1. La2MnZnAs2O2 in #115, at 300 kelvin: r²SCAN third- to second-order force ratio F3/F2 in percent at classical thermal displacements 17, percentage contribution of four-phonon processes to the scattering of heat-carrying phonons 6, percentage contribution of tunneling to thermal conductivity 1
2. zinc orthovanadate in #64, at 300 kelvin: r²SCAN third- to second-order force ratio F3/F2 in percent at classical thermal displacements 15, percentage contribution of four-phonon processes to the scattering of heat-carrying phonons 9, percentage contribution of tunneling to thermal conductivity 17
3. Sr2AgBiO6 in #14, at 600 kelvin: r²SCAN third- to second-order force ratio F3/F2 in percent at classical thermal displacements 26, percentage contribution of four-phonon processes to the scattering of heat-carrying phonons 12, percentage contribution of tunneling to thermal conductivity 21
4. β-tellurium dioxide, at 600 kelvin: r²SCAN+rVV10 third- to second-order force ratio F3/F2 in percent at classical thermal displacements 21, percentage contribution of four-phonon processes to the scattering of heat-carrying phonons 15, percentage contribution of tunneling to thermal conductivity 19
5. Ca2CuRuO6 in #14, at 600 kelvin: r²SCAN third- to second-order force ratio F3/F2 in percent at classical thermal displacements 26, percentage contribution of four-phonon processes to the scattering of heat-carrying phonons 15, percentage contribution of tunneling to thermal conductivity 32
6. ZnS2O6F2 in P-3, at 300 K: r²SCAN+rVV10 third- to second-order force ratio F3/F2 in percent at classical thermal displacements 13
7. CrZr3S8 in #166, at 300 kelvin: r²SCAN+rVV10 third- to second-order force ratio F3/F2 in percent at classical thermal displacements 19, percentage contribution of four-phonon processes to the scattering of heat-carrying phonons 10, percentage contribution of tunneling to thermal conductivity 3
8. pyr-iron(III) fluoride, at 300 kelvin: r²SCAN+U third- to second-order force ratio F3/F2 in percent at classical thermal displacements 19, percentage contribution of four-phonon processes to the scattering of heat-carrying phonons 10, percentage contribution of tunneling to thermal conductivity 12
9. Tl2B2Se7 in #15, at 300 kelvin: r²SCAN+rVV10 third- to second-order force ratio F3/F2 in percent at classical thermal displacements 18, percentage contribution of four-phonon processes to the scattering of heat-carrying phonons 12, percentage contribution of tunneling to thermal conductivity 21
10. zinc iodate in #4, at 300 kelvin: r²SCAN third- to second-order force ratio F3/F2 in percent at classical thermal displacements 16, percentage contribution of four-phonon processes to the scattering of heat-carrying phonons 10, percentage contribution of tunneling to thermal conductivity 19
11. HZO in #88, at 300 kelvin: r²SCAN third- to second-order force ratio F3/F2 in percent at classical thermal displacements 13, percentage contribution of four-phonon processes to the scattering of heat-carrying phonons 14, percentage contribution of tunneling to thermal conductivity 22
12. normal spinel magnesium aluminate, at 300 kelvin: r²SCAN third- to second-order force ratio F3/F2 in percent at classical thermal displacements 12, percentage contribution of four-phonon processes to the scattering of heat-carrying phonons 3, percentage contribution of tunneling to thermal conductivity 3